compound, symmetry, functional, result
YRhBi₂, P4/nmm, r2SCAN+SOC, cell volume 197.7 Å³; number of formula units Z 2
gallium(III) arsenide (GaAs), P6₃/mmc, PBE, cell volume (Z = 2) 79.46 Å³
cadmium pyrophosphate (Cd₂P₂O₇), P-31m, r²SCAN, cell volume (Z = 1) 156.5 Å³; volume per atom 14.23 Å³
Na3NdBi, P4/nmm, BEEF-vdW, cell volume 400.5 Å³; number of formula units Z 2
BaAg₂Te₂, P-3m1, PET-OMat-S (machine-learned potential), cell volume (Z = 1) 159.8 Å³
BaZn₂GeSi, I4mm, vdW-DF3-opt2, cell volume (Z = 2) 208.1 Å³
Ti₂CO₂, I-4m2, PBE+D3(BJ), cell volume (Z = 2) 125.5 Å³
La₂YBi₃Te₂, I4/mmm, r²SCAN, cell volume 529.9 Å³; number of formula units Z 2
YGaAl₄N₆, P3m1, SevenNet-0 (machine-learned potential), cell volume (12 atoms) 144.1 Å³
"uranium(V,VI) oxide (U₃O₈)", Ama2, r2SCAN+U, cell volume 672.3 Å³; number of formula units Z 4
ordered Fe₂Sb₀.₅As₀.₅, Imma, PBEsol, cell volume (24 atoms) 333.8 Å³
Ti₂PbC MAX phase, -, r²SCAN, cell volume 124.6 Å³; number of atoms in the cell 8; volume per atom 15.58 Å³